PBEsol on HSE06 bands gives free carriers (electrons) in β-gallium(II) sulfide (No. 194) a DOS effective mass including valley degeneracy at room temperature of 2.6 m_0, an effective DOS at room temperature of 10 ×10¹⁹ per cm³, a modelled thermoelectric power at 1 × 10¹⁸ carriers/cm³ and 300 K of -550 uV/K, a highest model-predicted power factor (PF) at room temperature of 16 μW/(cm K²), an ε∞ of 5.90 and an εs of 8.2.
PBEsol on HSE06 bands with spin–orbit coupling predicts that free carriers (electrons) in CuPN2 (No. 122) has a DOS effective mass including valley degeneracy at room temperature of 0.39 m_0, an effective DOS at room temperature of 0.62 ×10¹⁹ per cm³, a modelled thermoelectric power at 1 × 10¹⁸ carriers/cm³ and 300 K of -320 uV/K, a highest model-predicted power factor (PF) at room temperature of 18 μW/(cm K²), an ε∞ of 5.70 and an εs of 10.1.
PBEsol on HSE06 bands predicts that free carriers (electrons) in pyrite-type magnesium peroxide (remark: At their thermal speed the carriers would travel less than 0.5 nm between collisions, so transport in bands, which the calculation assumes, doesn't hold) has a DOS effective mass including valley degeneracy at room temperature of 14 m_0, an effective DOS at room temperature of 130 ×10¹⁹ per cm³, a modelled thermoelectric power at 1 × 10¹⁸ carriers/cm³ and 300 K of -760 uV/K, a highest model-predicted power factor (PF) at room temperature of 15 μW/(cm K²), an ε∞ of 2.70 and an εs of 6.2.